First-principles data

DFT-r2SCAN predicts that NbCo4Pt in F-43m (remark: doubtful) has a formation energy of -0.2 eV per atom.
DFT-r2SCAN predicts that Ag4AuIn in Cmmm has a bulk modulus of 103 GPa.